DFT results

DFT (r2SCAN) predicts that AlPdAg5 in #1 (P = 8 GPa) has a d_max from Pd to its first coordination shell of 2.934 Å and a change in cell volume of -5.708 %.
DFT (r2SCAN) gives ZnNiPdCa2 in #44 ((001) biaxial strain, ε = +3%) a d_max from Pd to its first coordination shell of 3.086 Å and an out-of-plane strain normal to (001) of -2.500 %.